{"compound": "BaSrCu2", "space_group": "P-6m2", "method": "r2SCAN+rVV10", "ε_2 at 3 eV excluding the intraband (Drude) term": 5.2, "ε_2 at 5 eV excluding the intraband (Drude) term": 2.3}
{"compound": "CaBi2TiO6", "space_group": "R3, rhombohedral", "method": "r2SCAN meta-GGA", "remark": "signs depend on the cell's orientation", "piezoelectric constant d11 [pC/N]": -39.1, "piezoelectric constant d14 [pC/N]": -135, "piezoelectric constant d15 [pC/N]": -144, "piezoelectric constant d22 [pC/N]": -121, "piezoelectric constant d31 [pC/N]": -5.1, "piezoelectric constant d33 [pC/N]": -23.8}